First-principles data

At the DFT-r2SCAN level, NaGaMo2O8 in P-3m1 shows a magnetic moment of 0.00 μB/formula unit.

At the DFT-PBE level, ScNiBe₂ in R3̄m, no. 166 shows a net magnetic moment of 0.00 μB per formula unit.

According to r2SCAN+U, K₅V₁₂O₆F₁₇ in P4/mmm, no. 123 has a total magnetic moment of 0.00 μB/formula unit.

According to r2SCAN+U, CuFeO₃ in P2/m, no. 10 has a net moment per formula unit of 0.00 μB.

At the DFT-r2SCAN level, Sc₂SnB₂ in P6̄m2, no. 187 (remark: the magnetic order is undecided) shows a magnetic moment of 0.33 μB per formula unit.

According to DFT-PBEsol, ThCr₂Si₂C in P4/mmm, no. 123 (remark: the magnetic order is undecided) has a total spin moment of 0.00 μB per formula unit.

At the DFT-HSE06 level, In₂GeS in Pna2₁, no. 33 shows a total magnetic moment per formula unit of 0.00 μB.

At the DFT-r2SCAN level, Mn2SSe in P4mm shows a net moment of 0.00 μB per formula unit.

According to DFT-r2SCAN, GaIr2O6 in P321 has a net magnetic moment of 0.00 μB per formula unit.

According to DFT-r2SCAN, MgCr2Te4 in Fd-3m has a magnetic moment of 6.00 μB per formula unit.

According to TASK, BiIn₂FeO₆ in R3, no. 146 (remark: not the ground state) has a net magnetic moment of 5.0 μB/formula unit.

At the DFT-HSE06 level, Ti₅MnIr₆ in P2/m, no. 10 (remark: not the ground state) shows a total magnetic moment of 4.23 μB per formula unit.

According to DFT-r2SCAN, BPO4 in C2221 has a total magnetic moment of 0.00 μB per formula unit.

At the DFT-r2SCAN level, Cs2Mg3SiAs4 in C222 shows a net magnetic moment of 0.00 μB/formula unit.

At the DFT-r2SCAN level, Pd₂PtSn₃ in P6₃/mmc, no. 194 shows a net magnetic moment of 0.00 μB/formula unit.

According to DFT-r2SCAN, MnGeSi₂N₅ in P2₁/c, no. 14 has a magnetic moment of 0.00 μB per formula unit.

According to r2SCAN+rVV10, MgHgZn₂Se₄ in I4̄2m, no. 121 has a magnetic moment of 0.00 μB/formula unit.

At the r2SCAN+U level, Cu₃(BO₃)₂ in P2₁/c, no. 14 shows a net magnetic moment of 0.00 μB per formula unit.

At the DFT-r2SCAN level, NaHfF₅ in Cmcm, no. 63 shows a total spin moment of 0.00 μB/formula unit.

According to MS-PBEl, MnIr₈ in I4/mmm, no. 139 has a magnetic moment of 1.54 μB/formula unit.

According to rev-vdW-DF2, TiZn2 in Fd-3m has a total magnetic moment of 1.09 μB per formula unit.

At the DFT-r2SCAN level, TaVNiPt₅ in P4/mmm, no. 123 shows a net moment of 2.15 μB per formula unit.

At the DFT-r2SCAN level, Ca₂WO₅ in P2₁/c, no. 14 shows a magnetic moment of 0.00 μB/formula unit.

According to r2SCAN+rVV10, Ge₂Bi₅ in C2/m, no. 12 has a magnetic moment of 0.00 μB per formula unit.